Calculated properties

DFT (r2SCAN) predicts that Ba₂NiZrO₆ [Fm-3m, #225] has a volumetric mass density of 6.69 g/cm^3, a signed distance to the hull of all other phases (positive above) of 109 meV per atom and a cohesive energy per atom of 5.81 eV per atom.

DFT (r2SCAN) predicts that CrCl₂ [Cc, #9] has a volumetric mass density of 2.92 g/cm^3, a signed distance to the hull of all other phases (positive above) of 19 meV per atom and a cohesive energy per atom of 3.41 eV per atom. In experiments on CrCl2 (Pnnm), the density is 2.93 g/cm³ and the cohesive energy is 3.58 eV per atom (heats of formation).

DFT (r2SCAN) gives M'-LuTaO4 [P2/c] a volumetric mass density of 9.77 g/cm^3, a signed distance to the hull of all other phases (positive above) of -64 meV per atom and a cohesive energy per atom of 7.47 eV per atom. Experiment gives LuTaO4 (phase not stated) a density of 9.75 g/cm³.

DFT (r2SCAN) gives OsRhBeSi [I4/mmm, #139] a volumetric mass density of 11.72 g/cm^3, a cohesive energy per atom of 6.09 eV per atom and a density of states at the Fermi level of 0.39 per eV per atom.

DFT (r2SCAN) predicts that SrAc2S4 [I-42d] has a volumetric mass density of 6.03 g/cm^3, a signed distance to the hull of all other phases (positive above) of -14 meV per atom and a cohesive energy per atom of 5.48 eV per atom.

DFT-PBE gives 2H-WTe2 [P63/mmc] a volumetric mass density of 8.62 g/cm^3, a signed distance to the hull of all other phases (positive above) of 28 meV per atom and a cohesive energy per atom of 4.48 eV per atom. Measurements on WTe2 (Pmn21) find a density of 9.4 g/cm³.

r2SCAN+U predicts that BaFe(SO₄)₂ [P-1, #2] has a volumetric mass density of 3.90 g/cm^3.

r2SCAN+rVV10 predicts that Au₂InBSe₄ [C2/c, #15] has a volumetric mass density of 7.48 g/cm^3 and a cohesive energy per atom of 3.67 eV per atom.